Computed values

At the DFT (r2SCAN) level, C₂PtRb₂ [#164] shows a B/G of 2.28, a vl of 3.60 km s⁻¹, a transverse speed of sound of 1.89 km s⁻¹, a vm of 2.12 km s⁻¹, a characteristic Debye temperature Θ of 212 K and a minimum lattice thermal conductivity of 0.46 W/mK.
According to DFT (r2SCAN), CaInPtSn [#36] (remark: metallic, and in good metals electrons carry most of the heat) has a B/G of 1.94, a vl of 3.87 km s⁻¹, a transverse speed of sound of 2.14 km s⁻¹, a vm of 2.38 km s⁻¹, a characteristic Debye temperature Θ of 251 K and a minimum lattice thermal conductivity of 0.57 W/mK.
At the DFT (r2SCAN) level, IO₄Tl [#88] shows a B/G of 3.16, a vl of 2.53 km s⁻¹, a transverse speed of sound of 1.19 km s⁻¹, a vm of 1.34 km s⁻¹, a characteristic Debye temperature Θ of 151 K and a minimum lattice thermal conductivity of 0.39 W/mK.
According to r2SCAN+U, Mg2CrO2(BO3) [Pbam] has a B/G of 1.77, a vl of 9.01 km s⁻¹, a transverse speed of sound of 5.12 km s⁻¹, a vm of 5.69 km s⁻¹, a characteristic Debye temperature Θ of 804 K and a minimum lattice thermal conductivity of 2.4 W/mK.
At the DFT (r2SCAN) level, FeCoAlSi [F-43m] (remark: metallic, and in good metals electrons carry most of the heat) shows a B/G of 1.57, a vl of 7.76 km s⁻¹, a transverse speed of sound of 4.56 km s⁻¹, a vm of 5.05 km s⁻¹, a characteristic Debye temperature Θ of 683 K and a minimum lattice thermal conductivity of 1.9 W/mK.
According to DFT (r2SCAN), HfB2O5 [P21/c] has a B/G of 1.63, a vl of 7.98 km s⁻¹, a transverse speed of sound of 4.64 km s⁻¹, a vm of 5.15 km s⁻¹, a characteristic Debye temperature Θ of 751 K and a minimum lattice thermal conductivity of 2.3 W/mK.
At the DFT (r2SCAN) level, Ni3Rh2Pt4 [C2/m] (remark: metallic, and in good metals electrons carry most of the heat) shows a B/G of 2.41, a vl of 4.83 km s⁻¹, a transverse speed of sound of 2.50 km s⁻¹, a vm of 2.79 km s⁻¹, a characteristic Debye temperature Θ of 348 K and a minimum lattice thermal conductivity of 0.96 W/mK.
According to DFT (r2SCAN), Pb2UO2(PO4)2 [P-1] has a B/G of 1.90, a vl of 3.49 km s⁻¹, a transverse speed of sound of 1.94 km s⁻¹, a vm of 2.16 km s⁻¹, a characteristic Debye temperature Θ of 258 K and a minimum lattice thermal conductivity of 0.66 W/mK.
At the DFT (r2SCAN) level, Fe₂TaTi [#225] (remark: metallic, and in good metals electrons carry most of the heat) shows a B/G of 1.86, a vl of 5.32 km s⁻¹, a transverse speed of sound of 2.98 km s⁻¹, a vm of 3.32 km s⁻¹, a characteristic Debye temperature Θ of 412 K and a minimum lattice thermal conductivity of 1.1 W/mK.
At the DFT (r2SCAN) level, Cr2TiS4 [C2/m] shows a B/G of 1.51, a vl of 6.40 km s⁻¹, a transverse speed of sound of 3.80 km s⁻¹, a vm of 4.20 km s⁻¹, a characteristic Debye temperature Θ of 482 K and a minimum lattice thermal conductivity of 1.2 W/mK.
According to DFT (r2SCAN), F₆SnZn [#225] has a B/G of 2.64, a vl of 5.92 km s⁻¹, a transverse speed of sound of 2.97 km s⁻¹, a vm of 3.33 km s⁻¹, a characteristic Debye temperature Θ of 396 K and a minimum lattice thermal conductivity of 1.1 W/mK.
At the DFT (r2SCAN) level, Au₂GaMg₂ [#127] (remark: metallic, and in good metals electrons carry most of the heat) shows a B/G of 3.21, a vl of 3.55 km s⁻¹, a transverse speed of sound of 1.66 km s⁻¹, a vm of 1.87 km s⁻¹, a characteristic Debye temperature Θ of 211 K and a minimum lattice thermal conductivity of 0.55 W/mK.
At the DFT (r2SCAN) level, BiO₆TaTi [#163] shows a B/G of 2.15, a vl of 5.75 km s⁻¹, a transverse speed of sound of 3.08 km s⁻¹, a vm of 3.44 km s⁻¹, a characteristic Debye temperature Θ of 436 K and a minimum lattice thermal conductivity of 1.2 W/mK.
At the DFT (r2SCAN) level, syngenite K₂Ca(SO₄)₂·H₂O shows a B/G of 2.09, a vl of 4.97 km s⁻¹, a transverse speed of sound of 2.68 km s⁻¹, a vm of 3.00 km s⁻¹, a characteristic Debye temperature Θ of 378 K and a minimum lattice thermal conductivity of 1.0 W/mK.
At the DFT (r2SCAN) level, GePt₃Sr₄ [#25] (remark: metallic, and in good metals electrons carry most of the heat) shows a B/G of 2.48, a vl of 3.12 km s⁻¹, a transverse speed of sound of 1.60 km s⁻¹, a vm of 1.79 km s⁻¹, a characteristic Debye temperature Θ of 176 K and a minimum lattice thermal conductivity of 0.38 W/mK.
According to DFT (r2SCAN), Ti4Nb2C3S3 [C2/c] (remark: metallic, and in good metals electrons carry most of the heat) has a B/G of 1.43, a vl of 8.26 km s⁻¹, a transverse speed of sound of 4.97 km s⁻¹, a vm of 5.50 km s⁻¹, a characteristic Debye temperature Θ of 698 K and a minimum lattice thermal conductivity of 1.8 W/mK.
According to DFT (r2SCAN), HPd₃Tl [#221] (remark: metallic, and in good metals electrons carry most of the heat) has a B/G of 2.98, a vl of 4.14 km s⁻¹, a transverse speed of sound of 2.00 km s⁻¹, a vm of 2.24 km s⁻¹, a characteristic Debye temperature Θ of 279 K and a minimum lattice thermal conductivity of 0.79 W/mK.
According to DFT (r2SCAN), BeSe₂Zn [#156] has a B/G of 1.83, a vl of 5.03 km s⁻¹, a transverse speed of sound of 2.83 km s⁻¹, a vm of 3.14 km s⁻¹, a characteristic Debye temperature Θ of 345 K and a minimum lattice thermal conductivity of 0.81 W/mK.
According to r2SCAN+U, CrFeO₆Y₂ [#14] has a B/G of 2.06, a vl of 7.60 km s⁻¹, a transverse speed of sound of 4.13 km s⁻¹, a vm of 4.61 km s⁻¹, a characteristic Debye temperature Θ of 614 K and a minimum lattice thermal conductivity of 1.8 W/mK.
At the DFT (r2SCAN) level, Cu₃F₄H₂O₂ [#14] shows a B/G of 2.10, a vl of 4.89 km s⁻¹, a transverse speed of sound of 2.64 km s⁻¹, a vm of 2.95 km s⁻¹, a characteristic Debye temperature Θ of 406 K and a minimum lattice thermal conductivity of 1.2 W/mK.
According to DFT (r2SCAN), Ca₂LaN₄Ta [#31] has a B/G of 3.23, a vl of 4.94 km s⁻¹, a transverse speed of sound of 2.31 km s⁻¹, a vm of 2.60 km s⁻¹, a characteristic Debye temperature Θ of 298 K and a minimum lattice thermal conductivity of 0.79 W/mK.
According to DFT (r2SCAN), AgAl₄Ca₂Zn₃ [#115] (remark: metallic, and in good metals electrons carry most of the heat) has a B/G of 1.95, a vl of 5.17 km s⁻¹, a transverse speed of sound of 2.85 km s⁻¹, a vm of 3.18 km s⁻¹, a characteristic Debye temperature Θ of 352 K and a minimum lattice thermal conductivity of 0.83 W/mK.
At the DFT (r2SCAN) level, Mg₂Pd₈Pt₃ [#2] (remark: metallic, and in good metals electrons carry most of the heat) shows a B/G of 3.10, a vl of 4.47 km s⁻¹, a transverse speed of sound of 2.12 km s⁻¹, a vm of 2.39 km s⁻¹, a characteristic Debye temperature Θ of 288 K and a minimum lattice thermal conductivity of 0.79 W/mK.
According to DFT (r2SCAN), AgCrS₂Se₂Sn [#44] has a B/G of 2.61, a vl of 4.46 km s⁻¹, a transverse speed of sound of 2.25 km s⁻¹, a vm of 2.52 km s⁻¹, a characteristic Debye temperature Θ of 267 K and a minimum lattice thermal conductivity of 0.63 W/mK.